DFT results

| formula | symmetry | functional | result |
|---|---|---|---|
| Al2Sr2Li8Sb2Se5 | R-3m | r²SCAN | density ρ 3.57 g/cm³; energy relative to competing phases 24 meV atom⁻¹; cohesive energy 3.46 eV per atom |
| AlCu9Li4As2Cl2 | P4mm | r²SCAN | density ρ 5.51 g/cm³; energy relative to competing phases 32 meV atom⁻¹; cohesive energy 3.59 eV per atom; density of states at the Fermi level 0.16 per eV per atom |